## bismuth (C2/m, #12)
r2SCAN+rVV10 results
Bi 6s orbital occupancy per atom: 1.9
centre of gravity of the occupied Bi 6s states with respect to the Fermi energy: -10.84 eV
Bi 6p orbital occupancy per atom: 3.1
centre of gravity of the occupied Bi 6p states with respect to the Fermi energy: -2.66 eV

## Cu9Mg3La2 (C222, #21)
r2SCAN results
La 5d orbital occupancy per atom: 2.8
centre of gravity of the occupied La 5d states with respect to the Fermi energy: -2.49 eV
La 4f orbital occupancy per atom: 0.2
centre of gravity of the occupied La 4f states with respect to the Fermi energy: -1.95 eV
Cu 3d orbital occupancy per atom: 9.8
centre of gravity of the occupied Cu 3d states with respect to the Fermi energy: -3.03 eV

## C10H20N2O3 (P1, #1)
r2SCAN+rVV10 results
C 2p orbital occupancy per atom: 2.8
occupied C 2p band centre relative to the VBM: -4.43 eV
H 1s orbital occupancy per atom: 0.7
occupied H 1s band centre relative to the VBM: -4.96 eV
O 2p orbital occupancy per atom: 4.6
occupied O 2p band centre relative to the VBM: -2.94 eV

## Nb2CuLaO7Cl (P4/mmm, #123)
r2SCAN+U results
La 5d orbital occupancy per atom: 1.1
occupied La 5d band centre relative to the VBM: -3.06 eV
La 4f orbital occupancy per atom: 0.2
occupied La 4f band centre relative to the VBM: -1.96 eV
Cu 3d orbital occupancy per atom: 9.2
occupied Cu 3d band centre relative to the VBM: -3.55 eV

## NpBaLiN3 (Cmcm, #63)
r2SCAN results
Ba 5p orbital occupancy per atom: 5.9
occupied Ba 5p band centre relative to the VBM: -12.36 eV
Np 6d orbital occupancy per atom: 2.0
occupied Np 6d band centre relative to the VBM: -2.87 eV
Np 5f orbital occupancy per atom: 3.8
occupied Np 5f band centre relative to the VBM: -1.22 eV

## Mo4W2Nb2Ta (C2/m, #12)
r2SCAN results
Mo 4d orbital occupancy per atom: 5.2
centre of gravity of the occupied Mo 4d states with respect to the Fermi energy: -2.53 eV

## NiPd6Al (Cmmm)
r2SCAN results
Ni 3d orbital occupancy per atom: 8.6
centre of gravity of the occupied Ni 3d states with respect to the Fermi energy: -2.32 eV
Pd 4d orbital occupancy per atom: 9.3
centre of gravity of the occupied Pd 4d states with respect to the Fermi energy: -2.73 eV
Al 3p orbital occupancy per atom: 2.0
centre of gravity of the occupied Al 3p states with respect to the Fermi energy: -3.83 eV

## AgZr6C4 (Cmcm, #63)
r2SCAN results
Zr 4d orbital occupancy per atom: 2.9
Ag 4d orbital occupancy per atom: 9.6
centre of gravity of the occupied Ag 4d states with respect to the Fermi energy: -5.66 eV
C 2p orbital occupancy per atom: 3.3
centre of gravity of the occupied C 2p states with respect to the Fermi energy: -2.81 eV

## CrNa3Rb3Br8 (C2/m, #12)
r2SCAN+U+rVV10 results
Rb 4p orbital occupancy per atom: 6.0
occupied Rb 4p band centre relative to the VBM: -10.81 eV
Cr 3d orbital occupancy per atom: 4.6
occupied Cr 3d band centre relative to the VBM: -1.81 eV
Br 4p orbital occupancy per atom: 5.7
occupied Br 4p band centre relative to the VBM: -2.61 eV

## Ni2Fe2W (C2/m, #12)
r2SCAN results
W 5d orbital occupancy per atom: 5.2
centre of gravity of the occupied W 5d states with respect to the Fermi energy: -3.21 eV
Fe 3d orbital occupancy per atom: 6.7
centre of gravity of the occupied Fe 3d states with respect to the Fermi energy: -2.94 eV
Ni 3d orbital occupancy per atom: 8.8
centre of gravity of the occupied Ni 3d states with respect to the Fermi energy: -2.34 eV

## UGdLiF8 (I-4, #82)
r2SCAN+U results
U 5f orbital occupancy per atom: 2.5
occupied U 5f band centre relative to the VBM: -1.05 eV
F 2p orbital occupancy per atom: 5.5
occupied F 2p band centre relative to the VBM: -4.52 eV

## purple plague (AuAl2)
r2SCAN results
Au 5d orbital occupancy per atom: 9.5
centre of gravity of the occupied Au 5d states with respect to the Fermi energy: -6.29 eV
Al 3p orbital occupancy per atom: 2.2
centre of gravity of the occupied Al 3p states with respect to the Fermi energy: -3.80 eV

## UPbRb2Te4 (P2/m, #10)
r2SCAN+rVV10 results
U 5f orbital occupancy per atom: 2.9
occupied U 5f band centre relative to the VBM: -0.71 eV
Te 5s orbital occupancy per atom: 1.7
occupied Te 5s band centre relative to the VBM: -10.34 eV
Te 5p orbital occupancy per atom: 4.6
occupied Te 5p band centre relative to the VBM: -1.84 eV

## Al4Ir2RhTi (R-3m, #166)
r2SCAN results
Ti 3d orbital occupancy per atom: 3.1
centre of gravity of the occupied Ti 3d states with respect to the Fermi energy: -1.94 eV
Rh 4d orbital occupancy per atom: 8.5
centre of gravity of the occupied Rh 4d states with respect to the Fermi energy: -3.44 eV
Ir 5d orbital occupancy per atom: 8.2
centre of gravity of the occupied Ir 5d states with respect to the Fermi energy: -3.55 eV

## SnY5S4 (I4/m, #87)
r2SCAN results
Y 4d orbital occupancy per atom: 2.1
Sn 5s orbital occupancy per atom: 1.3
centre of gravity of the occupied Sn 5s states with respect to the Fermi energy: -7.96 eV
Sn 5p orbital occupancy per atom: 3.2
centre of gravity of the occupied Sn 5p states with respect to the Fermi energy: -2.15 eV
S 3p orbital occupancy per atom: 4.7

## La4Mn5Si4O22 (C2/m)
r2SCAN+U results
La 5d orbital occupancy per atom: 1.1
occupied La 5d band centre relative to the VBM: -4.42 eV
La 4f orbital occupancy per atom: 0.2
occupied La 4f band centre relative to the VBM: -3.41 eV
Mn 3d orbital occupancy per atom: 4.9
occupied Mn 3d band centre relative to the VBM: -4.02 eV

## Sc6AtO12 (R-3, #148)
r2SCAN results
Sc 3d orbital occupancy per atom: 1.2
occupied Sc 3d band centre relative to the VBM: -3.26 eV
At 6p orbital occupancy per atom: 1.7
occupied At 6p band centre relative to the VBM: -6.41 eV
O 2p orbital occupancy per atom: 5.0
occupied O 2p band centre relative to the VBM: -2.86 eV

## PbAgNaF6 (P4_2nm, #102)
r2SCAN results
F 2p orbital occupancy per atom: 5.6
occupied F 2p band centre relative to the VBM: -3.94 eV

## lutetium oxychloride (R-3m, #166)
r2SCAN+rVV10 results
Cl 3p orbital occupancy per atom: 5.4
occupied Cl 3p band centre relative to the VBM: -1.67 eV

## MgCeSbN (P4/nmm, #129)
r2SCAN results
Ce 5d orbital occupancy per atom: 1.8
occupied Ce 5d band centre relative to the VBM: -3.03 eV
Ce 4f orbital occupancy per atom: 1.0
occupied Ce 4f band centre relative to the VBM: -1.68 eV
Sb 5s orbital occupancy per atom: 1.7
occupied Sb 5s band centre relative to the VBM: -9.14 eV

## UGaInCl6 (P-31c, #163)
r2SCAN+U results
In 5s orbital occupancy per atom: 1.9
occupied In 5s band centre relative to the VBM: -2.41 eV
In 5p orbital occupancy per atom: 0.6
Ga 4s orbital occupancy per atom: 2.0
occupied Ga 4s band centre relative to the VBM: -3.03 eV
Ga 4p orbital occupancy per atom: 0.8

## VSb4O12 (P1, #1)
r2SCAN+U results
O 2p orbital occupancy per atom: 5.0
occupied O 2p band centre relative to the VBM: -3.04 eV

## Ba2Au4InGa3 (P-4m2)
r2SCAN results
In 5p orbital occupancy per atom: 2.3
centre of gravity of the occupied In 5p states with respect to the Fermi energy: -2.86 eV
Ga 4s orbital occupancy per atom: 1.5
centre of gravity of the occupied Ga 4s states with respect to the Fermi energy: -6.09 eV
Ga 4p orbital occupancy per atom: 2.5
centre of gravity of the occupied Ga 4p states with respect to the Fermi energy: -2.86 eV

## Sr2In7Si (P-4m2)
r2SCAN results
In 5s orbital occupancy per atom: 1.1
centre of gravity of the occupied In 5s states with respect to the Fermi energy: -5.95 eV
In 5p orbital occupancy per atom: 2.3
centre of gravity of the occupied In 5p states with respect to the Fermi energy: -3.15 eV
Si 3p orbital occupancy per atom: 2.8
centre of gravity of the occupied Si 3p states with respect to the Fermi energy: -2.93 eV